{"formula": "Nb2PdS4", "sg": "C2/m", "xc": "PBEsol+DMFT", "Sommerfeld coefficient γ [mJ/(mol K²)]": 9.674}
{"formula": "FeRh2Zn", "sg": "Fm-3m", "xc": "DFT (r2SCAN)", "distance to the convex hull [meV/atom]": 0.0, "E_coh per atom [eV/atom]": 4.65, "electronic density of states at the Fermi level N(EF) [per eV per atom]": 0.37, "band value of the electronic specific heat coefficient [mJ/(mol K²)]": 3.52, "density [g/cm3]": 10.24}
{"formula": "SrPt(BO3)2", "sg": "R-3", "xc": "DFT (r2SCAN)", "CV at 50 K [J/(mol K)]": 25, "CV at 100 K [J/(mol K)]": 64, "CV at 200 K [J/(mol K)]": 120, "CV at 298 K [J/(mol K)]": 156, "CV at 600 K [J/(mol K)]": 211, "CV at 1000 K [J/(mol K)]": 233}
{"formula": "HfMnGa", "sg": "I4mm", "xc": "PBEsol+DMFT", "Sommerfeld coefficient γ [mJ/(mol K²)]": 1.776}
{"formula": "β-MoB", "case": "uniaxially strained by -1.6% along [010]", "xc": "PBEsol+DMFT", "Sommerfeld coefficient γ [mJ/(mol K²)]": 2.316, "experiment": "unstrained MoB (phase not stated): Sommerfeld coefficient 2.32 mJ/(mol K²)"}
{"formula": "NiAs-type NbS", "sg": "P63/mmc", "xc": "PBEsol+DMFT", "Sommerfeld coefficient γ [mJ/(mol K²)]": 3.616}
{"formula": "cubic pyrochlore Tm2Ge2O7", "xc": "PET-OMat corrected by r²SCAN, by thermodynamic integration", "melting point [K]": 1895, "ΔH_fus (DFT-corrected potential) [kJ/mol]": 195, "volume change on melting (DFT-corrected potential) [%]": 16.9}
{"formula": "Ba3Au2Al4", "sg": "C2/m", "xc": "DFT (r2SCAN)", "distance to the convex hull [meV/atom]": 80, "E_coh per atom [eV/atom]": 3.52, "electronic density of states at the Fermi level N(EF) [per eV per atom]": 0.62, "band value of the electronic specific heat coefficient [mJ/(mol K²)]": 13.14, "density [g/cm3]": 5.85, "formation energy per atom including spin-orbit coupling [eV/atom]": -0.503}
{"formula": "Mg2ZnO3", "sg": "Cc", "xc": "DFT (r2SCAN)", "vib. entropy (50 K) [J/(mol K)]": 4.8, "vib. entropy (100 K) [J/(mol K)]": 21.0, "vib. entropy (200 K) [J/(mol K)]": 62.4, "vib. entropy (298 K) [J/(mol K)]": 102.0, "vib. entropy (600 K) [J/(mol K)]": 190.8, "vib. entropy (1000 K) [J/(mol K)]": 263.4}
{"formula": "D03 Fe3Co", "sg": "Fm-3m", "xc": "DFT (r2SCAN)", "vib. entropy (50 K) [J/(mol K)]": 2.8, "vib. entropy (100 K) [J/(mol K)]": 20.0, "vib. entropy (200 K) [J/(mol K)]": 63.2, "vib. entropy (298 K) [J/(mol K)]": 97.2, "vib. entropy (600 K) [J/(mol K)]": 162.8, "vib. entropy (1000 K) [J/(mol K)]": 213.2}
{"formula": "Ni8Rh6Pt", "sg": "P-1", "xc": "DFT (r2SCAN)", "distance to the convex hull [meV/atom]": 29, "E_coh per atom [eV/atom]": 5.03, "electronic density of states at the Fermi level N(EF) [per eV per atom]": 1.01, "band value of the electronic specific heat coefficient [mJ/(mol K²)]": 35.7, "density [g/cm3]": 11.41, "formation energy per atom including spin-orbit coupling [eV/atom]": 0.004}
{"formula": "orthorhombic NiGe", "sg": "Pnma", "xc": "PBEsol+DMFT", "Sommerfeld coefficient γ [mJ/(mol K²)]": 1.372}
{"formula": "Ta6Mo5Cr", "sg": "Immm", "xc": "DFT (r2SCAN)", "distance to the convex hull [meV/atom]": 24, "E_coh per atom [eV/atom]": 6.76, "electronic density of states at the Fermi level N(EF) [per eV per atom]": 0.55, "band value of the electronic specific heat coefficient [mJ/(mol K²)]": 15.6, "density [g/cm3]": 13.55, "formation energy per atom including spin-orbit coupling [eV/atom]": -0.157}
{"formula": "WRuCoNi", "sg": "Pmmm", "xc": "PBEsol+DMFT", "Sommerfeld coefficient γ [mJ/(mol K²)]": 18.032}
{"formula": "ZrTaMo4", "sg": "Cmmm", "xc": "PBEsol+DMFT", "Sommerfeld coefficient γ [mJ/(mol K²)]": 7.812}
{"formula": "Ba2In7Si", "sg": "P-4m2", "xc": "DFT (r2SCAN)", "distance to the convex hull [meV/atom]": 64, "E_coh per atom [eV/atom]": 2.97, "electronic density of states at the Fermi level N(EF) [per eV per atom]": 0.24, "band value of the electronic specific heat coefficient [mJ/(mol K²)]": 5.6, "density [g/cm3]": 6.25}